Computed values

* monoclinic RbAgPSe3 (space group C2/m): r2SCAN+rVV10 density 4.61 g/cm³, energy above competing phases 29 meV/atom, cohesive energy 3.17 eV/atom
* Y3MnNi8 (space group R-3m): r²SCAN density 7.53 g/cm³, cohesive energy 4.71 eV/atom, states at Fermi level 0.841 per eV per atom
* La2Mn2Si2C (space group C2/m): r²SCAN density 5.75 g/cm³, energy above competing phases 12 meV/atom, cohesive energy 5.02 eV/atom, states at Fermi level 0.17 per eV per atom
* tetragonal Ta5O11 (space group P-4m2): r2SCAN+rVV10 density 8.80 g/cm³, energy above competing phases 94 meV/atom, cohesive energy 7.49 eV/atom, states at Fermi level 0.14 per eV per atom